Calculations on Sc3Hf2TaRu6 in No. 65 with HSE06 yield a volume of the conventional unit cell of 391.6 Å³, a number of formula units Z of 2 and a volume per atom of 16.31 Å³.